Computed values

HSE gives Cu2BeSiTe4 (I-42m, tetragonal) a volume of the conventional unit cell of 403.0 Å³ and a number of atoms in the cell of 16. GGA-PBEsol predicts that LaYInCd (F-43m) has a unit cell volume of 438.5 Å³ and a number of formula units Z of 4. r²SCAN+rVV10 predicts that Bi3S5 (C2/m) has a volume of the conventional unit cell of 1590 Å³ and a number of atoms in the cell of 64. r²SCAN+U predicts that CaFeF5 (C2/c, monoclinic) has a cell volume V (Z = 4) of 405.4 Å³. r²SCAN-L predicts that LaPtSiN (P4/nmm, tetragonal) has a conventional cell volume (Z = 2) of 134.9 Å³. r²SCAN gives HfTaOsSn (P4/nmm) a unit cell volume of 156.2 Å³ and a number of formula units Z of 2. optB88-vdW predicts that W2Mo2Ir3Pt (Cmm2, orthorhombic) has a volume of the conventional unit cell of 243.6 Å³ and a number of formula units Z of 2. GGA-PBE gives Sr3CaHg2Sn2 (P-4m2, tetragonal) a cell volume of 256.3 Å³ and a number of formula units Z of 1.